Calculated properties

We ran r²SCAN on La2Cu2Al [#15] and found that its unit cell volume (20 atoms) is 451.0 Å³ and its volume per atom is 22.55 Å³.
We ran PET-MAD-S 1.6 (machine-learned potential) on zinc-blende AlP [F-43m] and found that its unit cell volume (Z = 4) is 164.2 Å³ and its volume per atom is 20.53 Å³.